Task: estimate the r²SCAN+rVV10 result for triclinic Al2 O6 Sn1 Zn1 (#1).
Answer: density 5.44 g/cm³, energy above competing phases 66 meV/atom and cohesive energy 5.56 eV/atom

Q: What does r²SCAN give for Y4AsSb2Se (Imma) (Imma order with 46% unlike pairs)?
A: The density is 5.780 g/cm³, the mean distance to the nearest neighbour is 2.965 Å, the lattice constant a is 8.472 Å, the lattice constant b is 8.511 Å and the lattice constant c is 12.00 Å.

Task: estimate the r²SCAN result for tetragonal barium monoxide (#131).
Answer: density 4.99 g/cm³, energy above competing phases 340 meV/atom and cohesive energy 4.86 eV/atom
As measured, BaO (Fm-3m) has a cohesive energy of 235 kcal/mol (six-coordinate structure). As measured, BaO (cubic, Fm-3m) has a density of 5.992 g/cm³ (single crystal, 298 K).

Q: What does r²SCAN give for Ca2Zr2PbGeO10 (P1)?
A: The density is 5.333 g/cm³, the mean distance to the nearest neighbour is 1.988 Å, the lattice constant a is 5.480 Å, the lattice constant b is 6.003 Å, the lattice constant c is 7.545 Å and the mean distance from Ge to its 4 nearest neighbours is 1.773 Å.